Calculated properties

* cubic ZrNbAl4 (F-43m): OFR2 heat of formation -0.45 eV/atom